First-principles data

Ta<sub>2</sub>O<sub>5</sub> (space group I-4), (110) slab by DFT (r2SCAN) -> surface energy per unit area 1.33 J m-2
HfSiO<sub>4</sub> (space group I4<sub>1</sub>/amd), N–B complex (N<sub>O</sub>–B<sub>Si</sub>) by DFT (r2SCAN) -> (-/2-) defect level above the top of the valence band 2.70 eV
Ga<sub>3</sub>P<sub>2</sub>As (space group P3m1), +3% biaxial strain in the (0001) plane, other dimensions held by GFN1-xTB (tight binding) -> elastic strain energy 18.78 meV/atom, mean biaxial stress (tension positive) 4.059 GPa
Cs<sub>2</sub>RbGaF<sub>6</sub> (space group Fm-3m) by DFT (r2SCAN) -> mean Bader effective charge Q<sub>B</sub> of Cs 0.92 e, mean Bader effective charge Q<sub>B</sub> of Rb 0.90 e, mean Bader effective charge Q<sub>B</sub> of Ga 2.18 e, mean Bader effective charge Q<sub>B</sub> of F -0.82 e